[r2SCAN] wurtzite-stannite Cu2CdSiS4 (remark: signs depend on the cell's orientation): Pockels coefficient r33 = -1.44 pm/V, Pockels coefficient r51 = 0.70 pm/V, Pockels coefficient r23 = 0.62 pm/V, Pockels coefficient r42 = 0.49 pm/V, Pockels coefficient r13 = 0.31 pm/V
[r²SCAN and r²SCAN+rVV10] BaSr3Bi2O in I4mm (remark: signs depend on the cell's orientation): Pockels coefficient r13 = -3.05 pm/V, Pockels coefficient r33 = 2.45 pm/V, Pockels coefficient r51 = -2.31 pm/V
[r2SCAN] monoclinic YP3O9 in Cc (remark: signs depend on the cell's orientation): Pockels coefficient r51 = 0.18 pm/V, Pockels coefficient r53 = 0.17 pm/V, Pockels coefficient r62 = 0.12 pm/V, Pockels coefficient r31 = 0.01 pm/V
[r²SCAN and r²SCAN+rVV10] triclinic BaAg2SnSe3S in P1 (remark: signs depend on the cell's orientation): Pockels coefficient r51 = 0.72 pm/V, Pockels coefficient r63 = 0.53 pm/V, Pockels coefficient r42 = -0.53 pm/V, Pockels coefficient r41 = 0.41 pm/V, Pockels coefficient r61 = 0.35 pm/V, Pockels coefficient r52 = 0.01 pm/V
[r2SCAN] monoclinic RbAu(IO3)4 in C2 (remark: signs depend on the cell's orientation): Pockels coefficient r43 = -7.51 pm/V, Pockels coefficient r61 = -6.18 pm/V, Pockels coefficient r22 = -5.09 pm/V, Pockels coefficient r32 = -4.51 pm/V, Pockels coefficient r12 = -2.75 pm/V, Pockels coefficient r41 = -1.52 pm/V
[r2SCAN] rhombohedral BiZn2ScO6 in R3 (remark: signs depend on the cell's orientation): Pockels coefficient r13 = 5.64 pm/V, Pockels coefficient r51 = 3.25 pm/V, Pockels coefficient r22 = 0.77 pm/V, Pockels coefficient r41 = -0.39 pm/V, Pockels coefficient r11 = -0.28 pm/V, Pockels coefficient r33 = -0.10 pm/V
[r2SCAN] monoclinic Sr2P6O17 in P2_1 (remark: signs depend on the cell's orientation): Pockels coefficient r22 = 1.59 pm/V, Pockels coefficient r32 = 0.43 pm/V, Pockels coefficient r61 = -0.23 pm/V, Pockels coefficient r63 = 0.20 pm/V, Pockels coefficient r41 = 0.18 pm/V, Pockels coefficient r12 = -0.11 pm/V
[r2SCAN] tetragonal BaSrTi2N4 in P4mm (remark: signs depend on the cell's orientation): Pockels coefficient r33 = -2.37 pm/V, Pockels coefficient r13 = -0.37 pm/V, Pockels coefficient r51 = -0.11 pm/V
[r²SCAN and r²SCAN+rVV10] tetragonal ZnInAlTe4 in I-4 (remark: signs depend on the cell's orientation): Pockels coefficient r41 = 4.85 pm/V, Pockels coefficient r63 = 4.34 pm/V, Pockels coefficient r51 = 0.22 pm/V, Pockels coefficient r13 = 0.14 pm/V
[r2SCAN] triclinic PtSi3As2 in P1 (remark: signs depend on the cell's orientation): Pockels coefficient r42 = -0.29 pm/V, Pockels coefficient r33 = 0.27 pm/V, Pockels coefficient r31 = 0.14 pm/V, Pockels coefficient r53 = 0.13 pm/V, Pockels coefficient r13 = -0.09 pm/V, Pockels coefficient r51 = -0.02 pm/V
[r2SCAN] chalcopyrite NaPN2 in I-42d (remark: signs depend on the cell's orientation): Pockels coefficient r41 = -1.14 pm/V, Pockels coefficient r63 = -0.44 pm/V
[r2SCAN] CuAlSiSe4 in I-4 (remark: signs depend on the cell's orientation): Pockels coefficient r41 = 2.45 pm/V, Pockels coefficient r63 = 1.98 pm/V, Pockels coefficient r51 = -1.50 pm/V, Pockels coefficient r13 = -1.45 pm/V
[r²SCAN and r²SCAN+rVV10] triclinic AsTeSe2 in P1 (remark: signs depend on the cell's orientation): Pockels coefficient r11 = -6.84 pm/V, Pockels coefficient r12 = -3.79 pm/V, Pockels coefficient r62 = -3.39 pm/V, Pockels coefficient r53 = -3.33 pm/V, Pockels coefficient r21 = -2.40 pm/V, Pockels coefficient r52 = -2.19 pm/V
[r2SCAN] orthorhombic ordered Mg0.5Zn0.5F2 in Pnc2 (remark: signs depend on the cell's orientation): Pockels coefficient r23 = -0.42 pm/V, Pockels coefficient r51 = 0.38 pm/V, Pockels coefficient r42 = -0.16 pm/V, Pockels coefficient r13 = 0.10 pm/V, Pockels coefficient r33 = 0.07 pm/V
[r2SCAN] monoclinic Zn2(SeO4)(TeO3) in P2_1 (remark: signs depend on the cell's orientation): Pockels coefficient r32 = 3.69 pm/V, Pockels coefficient r22 = -3.18 pm/V, Pockels coefficient r43 = 1.66 pm/V, Pockels coefficient r61 = -1.15 pm/V, Pockels coefficient r41 = 0.99 pm/V, Pockels coefficient r52 = 0.98 pm/V
[r2SCAN] monoclinic Cu2Al2Se3S in C2 (remark: signs depend on the cell's orientation): Pockels coefficient r63 = -0.47 pm/V, Pockels coefficient r52 = -0.41 pm/V
[r2SCAN] tetragonal Ag3Ga2AlSe6 in I-4 (remark: signs depend on the cell's orientation): Pockels coefficient r41 = 3.73 pm/V, Pockels coefficient r63 = 3.36 pm/V, Pockels coefficient r13 = -0.42 pm/V, Pockels coefficient r51 = -0.41 pm/V
[r2SCAN] ZnHfN2 in I-42d (remark: signs depend on the cell's orientation): Pockels coefficient r63 = -3.45 pm/V, Pockels coefficient r41 = -3.14 pm/V
[r2SCAN] triclinic BaPd(IO3)4 in P1 (remark: signs depend on the cell's orientation): Pockels coefficient r62 = -2.40 pm/V, Pockels coefficient r63 = 2.29 pm/V, Pockels coefficient r61 = 2.16 pm/V, Pockels coefficient r42 = 2.03 pm/V, Pockels coefficient r51 = 1.91 pm/V, Pockels coefficient r31 = -1.81 pm/V
[r²SCAN and r²SCAN+rVV10] monoclinic Mg3Te2Se in Cc (remark: signs depend on the cell's orientation): Pockels coefficient r23 = -0.45 pm/V, Pockels coefficient r13 = -0.43 pm/V, Pockels coefficient r31 = 0.01 pm/V, Pockels coefficient r53 = 0.01 pm/V
[r2SCAN] orthorhombic MgSiP2 in Pna2_1 (remark: signs depend on the cell's orientation): Pockels coefficient r33 = -1.50 pm/V, Pockels coefficient r42 = 1.41 pm/V, Pockels coefficient r23 = 1.28 pm/V, Pockels coefficient r51 = 1.17 pm/V, Pockels coefficient r13 = 1.10 pm/V
[r²SCAN and r²SCAN+rVV10] rhombohedral HgAsP in R3m (remark: signs depend on the cell's orientation): Pockels coefficient r33 = 2.53 pm/V, Pockels coefficient r22 = 1.73 pm/V, Pockels coefficient r51 = -1.16 pm/V, Pockels coefficient r13 = -1.07 pm/V
[r2SCAN] CaBi2TiO6 in R3 (remark: signs depend on the cell's orientation): Pockels coefficient r33 = -12.3 pm/V, Pockels coefficient r13 = -8.32 pm/V, Pockels coefficient r51 = -4.77 pm/V, Pockels coefficient r41 = -4.22 pm/V, Pockels coefficient r11 = -4.09 pm/V, Pockels coefficient r22 = -2.05 pm/V
[r2SCAN] triclinic ZnInF4 in P1 (remark: signs depend on the cell's orientation): Pockels coefficient r61 = -1.92 pm/V, Pockels coefficient r21 = -1.68 pm/V, Pockels coefficient r13 = -1.54 pm/V, Pockels coefficient r11 = -0.79 pm/V, Pockels coefficient r41 = 0.72 pm/V, Pockels coefficient r33 = 0.62 pm/V